Computed values

Ni2CuZn [Fm-3m] | MACE-MPA-0 (machine-learned potential) | cell volume: 188.4 Å³ | number of atoms in the cell: 16
InGa2 [I41/amd] | r2SCAN meta-GGA | unit cell volume: 252.8 Å³ | number of atoms in the cell: 12
Rb2ZnCuCl6 [P-3m1] | SevenNet-l3i5 (machine-learned potential) | unit cell volume (10 atoms): 264.3 Å³
ScNiP [Pnma] | r2SCAN meta-GGA | cell volume V: 166.0 Å³ | number of formula units Z: 4
CaGaN [P4/nmm] | r2SCAN meta-GGA | unit-cell volume (Z = 2): 95.24 Å³
EuRh2GeSi [I4mm] | r2SCAN meta-GGA | cell volume V: 177.1 Å³ | number of formula units Z: 2
TiAgZnIn [Cmm2] | r2SCAN meta-GGA | volume of the unit cell: 138.6 Å³ | number of atoms in the cell: 8
Ca2Ir3AuGe4 [P-4m2] | r2SCAN meta-GGA | conventional cell volume: 185.1 Å³ | number of atoms in the cell: 10
stannite Cu2HgSnSe4 [I-42m] | DFT (PBE) | unit-cell volume (Z = 2): 410.1 Å³
orthorhombic calcium gallate [Pna2₁, No. 33] | HSE06+D3 | volume of the conventional unit cell (Z = 8): 712.9 Å³
rhombohedral Pd₃Cu₃Sn₂ [R-3m, No. 166] | MACE-MPA-0 (machine-learned potential) | unit cell volume (hexagonal axes, Z = 3): 372.2 Å³ | volume per atom: 15.51 Å³
orthorhombic HgAu₂Se₂ [Cmce, No. 64] | r2SCAN meta-GGA | unit cell volume: 549.2 Å³ | number of formula units Z: 4
SbTe [P-3m1] | optB86b-vdW | volume of the conventional unit cell (12 atoms): 387.6 Å³
ErP [P63/mmc] | DFT (PBEsol) | conventional cell volume: 89.18 Å³ | number of atoms in the cell: 4
monoclinic AlBrI₂ [Cm, No. 8] | HSE06+D3 | unit cell volume: 327.1 Å³ | number of formula units Z: 2
monoclinic LiCuCl₄ [P2₁/c, No. 14] | r²SCAN+rVV10 | volume of the conventional unit cell (Z = 2): 243.6 Å³